First-principles data

YCoAl [Pnma, No. 62]; r2SCAN; minimum cobalt–aluminum bond distance d_min: 2.53 Å; minimum yttrium–cobalt bond distance d_min: 2.86 Å
Ba2RuPdGa6 [R-3m, No. 166]; r2SCAN; minimum ruthenium–gallium bond distance d_min: 2.44 Å; minimum palladium–gallium bond distance d_min: 2.54 Å; minimum barium–gallium bond distance d_min: 3.50 Å
MgRhPd14 [Amm2, No. 38]; r2SCAN; minimum magnesium–palladium bond distance d_min: 2.74 Å; distance between nearest palladium atoms: 2.74 Å; minimum rhodium–palladium bond distance d_min: 2.74 Å
C12H10CoN4O6V2 [P-1]; r2SCAN+rVV10; minimum carbon–hydrogen bond distance d_min: 1.07 Å; minimum carbon–nitrogen bond distance d_min: 1.32 Å; distance between nearest carbon atoms: 1.36 Å; minimum vanadium–oxygen bond distance d_min: 1.62 Å; minimum cobalt–oxygen bond distance d_min: 1.94 Å
CsCeCdS3 [Cmcm]; r2SCAN+rVV10; minimum cadmium–sulfur bond distance d_min: 2.49 Å; minimum cerium–sulfur bond distance d_min: 2.87 Å; minimum cesium–sulfur bond distance d_min: 3.51 Å
Tl2RaS2 [R-3m]; r2SCAN+rVV10; minimum thallium–sulfur bond distance d_min: 3.00 Å; minimum radium–sulfur bond distance d_min: 3.22 Å
Co3Pt [Pmm2, No. 25]; r2SCAN; distance between nearest cobalt atoms: 2.47 Å; minimum cobalt–platinum bond distance d_min: 2.57 Å
Y3Mg2In [P-3m1, No. 164]; r2SCAN; minimum yttrium–magnesium bond distance d_min: 3.20 Å; minimum yttrium–indium bond distance d_min: 3.27 Å
MgPd12Al3 [P4/mmm]; r2SCAN; minimum palladium–aluminum bond distance d_min: 2.71 Å; distance between nearest palladium atoms: 2.72 Å; minimum magnesium–palladium bond distance d_min: 2.76 Å
TiMn2Co5 [I4/mmm, No. 139]; r2SCAN; distance between nearest cobalt atoms: 2.48 Å; minimum titanium–cobalt bond distance d_min: 2.48 Å; minimum manganese–cobalt bond distance d_min: 2.50 Å
Rb2KTlF6 [C2/m, No. 12]; r2SCAN; minimum thallium–fluorine bond distance d_min: 2.17 Å; minimum potassium–fluorine bond distance d_min: 2.55 Å; minimum rubidium–fluorine bond distance d_min: 2.80 Å
C3H8CaNO7P [P21, No. 4]; r2SCAN+rVV10; minimum oxygen–hydrogen bond distance d_min: 0.98 Å; minimum nitrogen–hydrogen bond distance d_min: 1.03 Å; minimum carbon–hydrogen bond distance d_min: 1.09 Å; minimum carbon–oxygen bond distance d_min: 1.24 Å; minimum phosphorus–oxygen bond distance d_min: 1.51 Å; minimum calcium–oxygen bond distance d_min: 2.28 Å
Ba4LaSn3O12 [Im-3m, No. 229]; r2SCAN; minimum tin–oxygen bond distance d_min: 1.97 Å; minimum lanthanum–oxygen bond distance d_min: 2.30 Å; minimum barium–oxygen bond distance d_min: 3.02 Å
Sr2IrNbO6 [P21/m, No. 11]; r2SCAN; minimum niobium–oxygen bond distance d_min: 1.96 Å; minimum iridium–oxygen bond distance d_min: 2.03 Å; minimum strontium–oxygen bond distance d_min: 2.44 Å
Sr3Bi2Se6 [R-3m]; r2SCAN+rVV10; minimum bismuth–selenium bond distance d_min: 2.88 Å; minimum strontium–selenium bond distance d_min: 3.08 Å
La4SnGeTe2 [P2/m, No. 10]; r2SCAN+rVV10; minimum lanthanum–germanium bond distance d_min: 3.11 Å; minimum lanthanum–tin bond distance d_min: 3.19 Å; minimum lanthanum–tellurium bond distance d_min: 3.28 Å
V6O5F19 [P1]; r2SCAN+U+rVV10; minimum vanadium–oxygen bond distance d_min: 1.57 Å; minimum vanadium–fluorine bond distance d_min: 1.73 Å
NbFe2Pt8 [C2/m, No. 12]; r2SCAN; minimum iron–platinum bond distance d_min: 2.61 Å; distance between nearest platinum atoms: 2.72 Å; minimum niobium–platinum bond distance d_min: 2.75 Å
CsPbAlSe3 [Cmcm]; r2SCAN+rVV10; minimum aluminum–selenium bond distance d_min: 2.35 Å; minimum lead–selenium bond distance d_min: 3.03 Å; minimum cesium–selenium bond distance d_min: 3.66 Å
C5H6BiCl4N [Cc, No. 9]; r2SCAN+rVV10; minimum nitrogen–hydrogen bond distance d_min: 1.02 Å; minimum hydrogen–carbon bond distance d_min: 1.08 Å; minimum hydrogen–chlorine bond distance d_min: 2.44 Å; minimum bismuth–chlorine bond distance d_min: 2.54 Å
Eu3Lu2Sb3O14 [R-3m, No. 166]; r2SCAN; minimum antimony–oxygen bond distance d_min: 1.95 Å; minimum lutetium–oxygen bond distance d_min: 2.12 Å; minimum europium–oxygen bond distance d_min: 2.35 Å
Rb4Pm3TmS8 [R-3m]; r2SCAN+rVV10; minimum thulium–sulfur bond distance d_min: 2.75 Å; minimum promethium–sulfur bond distance d_min: 2.82 Å; minimum rubidium–sulfur bond distance d_min: 3.30 Å
CuNiCoF6 [C2/c]; r2SCAN+U; minimum copper–fluorine bond distance d_min: 1.95 Å; minimum cobalt–fluorine bond distance d_min: 1.97 Å; minimum nickel–fluorine bond distance d_min: 1.97 Å
BaZnInSn2 [I-4m2, No. 119]; r2SCAN; distance between nearest tin atoms: 2.88 Å; minimum indium–tin bond distance d_min: 2.89 Å; minimum zinc–tin bond distance d_min: 2.89 Å; minimum barium–zinc bond distance d_min: 3.78 Å